First-principles data

Meep, on r2SCAN+rVV10 with the gap of HSE06 gives Ag$_{3}$Ru$_{4}$Te$_{8}$SBr (P2$_{1}$) (gap: HSE06) a mask's difference in best focus between two pitches of 6.8 nm and a contrast of the mask's dense lines of 96.0 %.